First-principles data

Compound, Symmetry, Functional, Result
HfZr3O, "Pm-3m, cubic", r2SCAN meta-GGA, unscreened plasma energy of free electrons 4.62 eV; lowest plasmon 8.87 eV; sunlight absorbed by an opaque piece 40 %; daylight through a 10 nm film 15 %; mean interband ε2 from 800 to 2500 nm 31
Rb4CePa3S12, "Im-3m, cubic", r²SCAN+rVV10, unscreened plasma energy of free electrons 1.71 eV; lowest plasmon 0.65 eV; width of clear window above plasmon 0.54 eV; sunlight absorbed by an opaque piece 78 %; daylight through a 10 nm film 60 %; mean interband ε2 from 800 to 2500 nm 0.87
Zr2Co3Zn, "R-3m, rhombohedral", r2SCAN meta-GGA, unscreened plasma energy of free electrons 3.49 eV; least unscreened plasma energy over polarisations 3.39 eV; lowest plasmon 15.94 eV; plasmonic quality −ε1/ε2 at 633 nm 0.10; sunlight absorbed by an opaque piece 39 %; daylight through a 10 nm film 19 %
Ti4ZnPN2, "P-6m2, hexagonal", r2SCAN meta-GGA, unscreened plasma energy of free electrons 3.05 eV; least unscreened plasma energy over polarisations 2.29 eV; lowest plasmon 16.21 eV; sunlight absorbed by an opaque piece 43 %; daylight through a 10 nm film 23 %; width of hyperbolic range 0.00 eV